Computed values

crystal; symmetry; case; functional; result
CrZr2S4; C2/m; -; GGA-PBEsol; "current weighted mean free path at 300 K 2.6 nm; size of the currents spin polarisation 0.0 %"
rhombohedral arsenic telluride; -; -3% uniaxial deformation along [0001]; r²SCAN+D3(BJ); mean transverse strain 0.625 %
C10H10ClN3O2S; P-1; -; r²SCAN+rVV10; "electrons per atom (filled shells, N 2p) 2.9; band centre from the valence band top (filled shells, N 2p) -5.55 eV; electrons per atom (filled shells, S 3p) 3.8; band centre from the valence band top (filled shells, S 3p) -3.15 eV; electrons per atom (filled shells, Cl 3p) 5.2; band centre from the valence band top (filled shells, Cl 3p) -2.81 eV"
KNiCl3; P63cm; -; r²SCAN+U and HSE06; highest polar longitudinal frequency 284 cm-1